First-principles data

compound; symmetry; system; theory; remark; result
Ag2TiF6; P-31m; -; HSE06; -; lowest zone-center optical phonon frequency (negative if imaginary) 18.23 cm⁻¹
Nb2Co3Al3; P4mm; +2.25% uniaxial strain along [110]; PBEsol; -; volume 13.6 Å³ per atom
ordered VOI0.5Br0.5; Pmm2; -; HSE06; -; calculated VBM–CBM gap 1.60 eV
La2Zn6Si3; P-62m; -; r2SCAN; -; "La 5d electron count per atom (filled states) 2.7; La 5d-band center vs. EF (occupied states) -3.02 eV; La 4f electron count per atom (filled states) 0.2; La 4f-band center vs. EF (occupied states) -2.16 eV; Zn 3d electron count per atom (filled states) 9.9; Zn 3d-band center vs. EF (occupied states) -8.07 eV"
CaHfGe2O7; C2; -; r2SCAN; -; maximum polar-mode LO frequency ωLO 919 cm⁻¹
K4(H6TeO6)(P4O12)·2H2O; C2/c; -; r2SCAN; -; "effective hole mass parallel to a 7.6 m_e; hole effective mass perpendicular to the ab plane 37 m_e"
Y3GaAlN5; R3m; on the lattice of In3GaAlN5; PBEsol; -; lowest zone-center optical phonon frequency (negative if imaginary) -51.21 cm⁻¹
TaCr3S8; R-3m; neutral S vacancy (next to 3 Cr), 24-atom cell; PBEsol; -; "density of states within about 0.4 eV of the Fermi energy 0.467 states/eV per atom; DOS spin polarization near EF 46.43 %; total spin moment per cell 15.47 μ_B; maximum local spin moment 2.423 μ_B"
KBa2Nb2MoO9; P-3m1; -; r2SCAN; -; "modulus of rigidity (G) 107 GPa; Young's modulus 268 GPa"
In4SiS4; Cc; -; r2SCAN and r2SCAN+rVV10; signs depend on the cell's orientation; "ionic contribution to the Pockels coefficient r11 -7.50 pm/V; ionic contribution to the Pockels coefficient r31 -6.96 pm/V; ionic contribution to the Pockels coefficient r33 -5.30 pm/V; ionic contribution to the Pockels coefficient r21 -3.88 pm/V; ionic contribution to the Pockels coefficient r53 -2.87 pm/V; ionic contribution to the Pockels coefficient r42 -1.86 pm/V"
TaICl3; Immm; -; r2SCAN+rVV10; -; "magnitude of the I quadrupole coupling constant 710 MHz; highest I NQR frequency 209 MHz"
La4MgMo2O12; C2/m; -; r2SCAN; -; compression modulus 120 GPa